Q: What does r2SCAN meta-GGA give for CaBiGaB$_2$O$_7$ (space group Cmm2, No. 35)?
A: The mean on site force constant (Ca) is 132 N/m, the mean on site force constant (Bi) is 184 N/m, the mean on site force constant (Ga) is 391 N/m, the mean on site force constant (B) is 437 N/m and the mean on site force constant (O) is 287 N/m.

Q: What does r2SCAN+rVV10 give for SbF$_3$ (space group Pnma, No. 62)?
A: The mean on site force constant (Sb) is 303 N/m and the mean on site force constant (F) is 110 N/m.

Q: What does r2SCAN meta-GGA give for Ca2ZrSnO6 (space group R3)?
A: The mean on site force constant (Ca) is 125 N/m, the mean on site force constant (Zr) is 374 N/m, the mean on site force constant (Sn) is 427 N/m and the mean on site force constant (O) is 187 N/m.

Q: What does r2SCAN meta-GGA give for CsAc3F10 (space group Fm-3m)?
A: The mean on site force constant (Cs) is 24 N/m, the mean on site force constant (Ac) is 224 N/m and the mean on site force constant (F) is 67 N/m.

Q: What does r2SCAN meta-GGA give for W (space group Pm-3n)?
A: The mean on site force constant (W) is 283 N/m.

Q: What does r2SCAN+U give for CaCoF6 (space group R-3)?
A: The mean on site force constant (Ca) is 124 N/m, the mean on site force constant (Co) is 734 N/m and the mean on site force constant (F) is 149 N/m.

Q: What does r2SCAN meta-GGA give for BaInIO$_6$ (space group P312, No. 149)?
A: The mean on site force constant (Ba) is 85 N/m, the mean on site force constant (In) is 287 N/m, the mean on site force constant (I) is 857 N/m and the mean on site force constant (O) is 218 N/m.

Task: estimate the r2SCAN meta-GGA result for nalipoite (NaLi$_2$PO$_4$).
Answer: mean on site force constant (Na) 62 N/m, mean on site force constant (Li) 80 N/m, mean on site force constant (P) 1030 N/m and mean on site force constant (O) 331 N/m

Task: estimate the r2SCAN+rVV10 result for Cd$_3$BeTe$_4$ (space group I$\bar{4}$2m, No. 121).
Answer: mean on site force constant (Cd) 79 N/m, mean on site force constant (Be) 88 N/m and mean on site force constant (Te) 114 N/m

Q: What does r2SCAN meta-GGA give for B19 TiAu martensite?
A: The mean on site force constant (Ti) is 103 N/m and the mean on site force constant (Au) is 113 N/m.

Task: estimate the r2SCAN+rVV10 result for Cu$_2$AuF$_8$ (space group P$\bar{1}$, No. 2).
Answer: mean on site force constant (Cu) 296 N/m, mean on site force constant (Au) 502 N/m and mean on site force constant (F) 129 N/m

Q: What does r2SCAN meta-GGA give for CaF$_2$ (space group P4$_2$/mnm, No. 136)?
A: The mean on site force constant (Ca) is 161 N/m and the mean on site force constant (F) is 85 N/m.

Task: estimate the r2SCAN meta-GGA result for Na$_2$BeB$_2$O$_5$ (space group C2/c, No. 15).
Answer: mean on site force constant (Na) 57 N/m, mean on site force constant (Be) 265 N/m, mean on site force constant (B) 661 N/m and mean on site force constant (O) 380 N/m

Q: What does r2SCAN+U give for CuMnTe4O10 (space group P42/nbc)?
A: The mean on site force constant (Cu) is 178 N/m, the mean on site force constant (Mn) is 121 N/m, the mean on site force constant (Te) is 424 N/m and the mean on site force constant (O) is 208 N/m.

Q: What does r2SCAN+rVV10 give for K$_3$TaS$_4$ (space group Pnma, No. 62)?
A: The mean on site force constant (K) is 29 N/m, the mean on site force constant (Ta) is 465 N/m and the mean on site force constant (S) is 130 N/m.

Task: estimate the r2SCAN meta-GGA result for Gd$_4$Hf$_3$O$_{12}$ (space group P$\bar{1}$, No. 2).
Answer: mean on site force constant (Gd) 237 N/m, mean on site force constant (Hf) 360 N/m and mean on site force constant (O) 189 N/m

Task: estimate the r2SCAN+rVV10 result for MgGa$_2$Te$_4$ (space group R$\bar{3}$m, No. 166).
Answer: mean on site force constant (Mg) 73 N/m, mean on site force constant (Ga) 118 N/m and mean on site force constant (Te) 98 N/m

Q: What does r2SCAN meta-GGA give for La$_2$Co$_2$AlC (space group Immm, No. 71)?
A: The mean on site force constant (La) is 80 N/m, the mean on site force constant (Co) is 165 N/m, the mean on site force constant (Al) is 111 N/m and the mean on site force constant (C) is 229 N/m.

Q: What does r2SCAN+U give for FeSc2SnO6 (space group P1)?
A: The mean on site force constant (Fe) is 141 N/m, the mean on site force constant (Sc) is 246 N/m, the mean on site force constant (Sn) is 418 N/m and the mean on site force constant (O) is 191 N/m.

Q: What does r2SCAN+rVV10 give for spinel CaY$_2$S$_4$?
A: The mean on site force constant (Ca) is 95 N/m, the mean on site force constant (Y) is 138 N/m and the mean on site force constant (S) is 106 N/m.

Task: estimate the r2SCAN+rVV10 result for CdZn$_3$Se$_4$ (space group P$\bar{4}$m2, No. 115).
Answer: mean on site force constant (Cd) 99 N/m, mean on site force constant (Zn) 99 N/m and mean on site force constant (Se) 138 N/m

Task: estimate the r2SCAN+rVV10 result for BaInGeF (space group P4/nmm, No. 129).
Answer: mean on site force constant (Ba) 81 N/m, mean on site force constant (In) 91 N/m, mean on site force constant (Ge) 83 N/m and mean on site force constant (F) 55 N/m

Q: What does r2SCAN+rVV10 give for Ge$_4$Se$_3$S (space group P$\bar{1}$, No. 2)?
A: The mean on site force constant (Ge) is 93 N/m, the mean on site force constant (Se) is 105 N/m and the mean on site force constant (S) is 105 N/m.

Q: What does r2SCAN+rVV10 give for Ba$_2$AgBi (space group Fm$\bar{3}$m, No. 225)?
A: The mean on site force constant (Ba) is 44 N/m, the mean on site force constant (Ag) is 15 N/m and the mean on site force constant (Bi) is 56 N/m.

Task: estimate the r2SCAN meta-GGA result for RhBO3 (space group R-3c).
Answer: mean on site force constant (Rh) 516 N/m, mean on site force constant (B) 606 N/m and mean on site force constant (O) 393 N/m

Q: What does r2SCAN+U give for olivine LiFeAsO$_4$?
A: The mean on site force constant (Li) is 43 N/m, the mean on site force constant (Fe) is 158 N/m, the mean on site force constant (As) is 786 N/m and the mean on site force constant (O) is 252 N/m.

Q: What does r2SCAN+U give for Sr$_4$MnF$_{10}$ (space group I4/m, No. 87)?
A: The mean on site force constant (Sr) is 144 N/m, the mean on site force constant (Mn) is 80 N/m and the mean on site force constant (F) is 77 N/m.

Task: estimate the r2SCAN meta-GGA result for CsAlF$_4$·2H$_2$O (space group C2/c, No. 15).
Answer: mean on site force constant (Cs) 38 N/m, mean on site force constant (Al) 381 N/m, mean on site force constant (O) 582 N/m, mean on site force constant (H) 244 N/m and mean on site force constant (F) 124 N/m

Task: estimate the r2SCAN+rVV10 result for BaYCuTe$_2$Se (space group Cmcm, No. 63).
Answer: mean on site force constant (Ba) 60 N/m, mean on site force constant (Y) 107 N/m, mean on site force constant (Cu) 43 N/m, mean on site force constant (Te) 91 N/m and mean on site force constant (Se) 97 N/m

Task: estimate the r2SCAN meta-GGA result for Mg$_2$Cr$_3$VS$_8$ (space group R$\bar{3}$m, No. 166).
Answer: mean on site force constant (Mg) 113 N/m, mean on site force constant (Cr) 186 N/m, mean on site force constant (V) 161 N/m and mean on site force constant (S) 143 N/m

Q: What does r2SCAN meta-GGA give for Rb$_2$PaF$_7$ (space group C2/c, No. 15)?
A: The mean on site force constant (Rb) is 39 N/m, the mean on site force constant (Pa) is 501 N/m and the mean on site force constant (F) is 95 N/m.

Task: estimate the r2SCAN meta-GGA result for NaTl$_2$RhF$_6$ (space group Fm$\bar{3}$m, No. 225).
Answer: mean on site force constant (Na) 65 N/m, mean on site force constant (Tl) 30 N/m, mean on site force constant (Rh) 588 N/m and mean on site force constant (F) 109 N/m